{"formula": "NiPd5P", "sg": "P4/mmm", "xc": "r²SCAN", "V/N [Å^3/atom]": 15}
{"formula": "Ce1 Cr1 S3", "sg": "Pnma", "case": "for T = 600 K", "xc": "r²SCAN", "median mean free path Λ of thermal energy carriers [nm]": 13, "median group velocity of heat-carrying phonons [km/s]": 2.6, "median phonon lifetime (heat-carrying modes) [ps]": 4.4}
{"formula": "CaF2", "sg": "Pnma", "xc": "r2SCAN with HSE06 band edges", "remark": "only lower bounds", "p-type doping limit above the VBM [eV]": 0.38, "n-type pinning energy below the conduction band minimum [eV]": 1.20}
{"formula": "Pt2 Si2 Yb1", "sg": "I4/mmm", "xc": "r²SCAN", "imaginary part of the interband dielectric function at 3 eV": 6.7, "imaginary part of the interband dielectric function at 5 eV": 7.6}